MgAl₄ (space group Immm, #71) by r2SCAN meta-GGA => elastic tensor component C44 43.4 GPa, elastic tensor component C55 24.3 GPa, elastic tensor component C66 41.2 GPa